Computed values

With PBEsol, we obtain for ordered PbS₀.₆Se₀.₄ (space group C2/m, monoclinic) a calculated smallest valence-to-conduction band gap at the same k-point of 0.190 eV.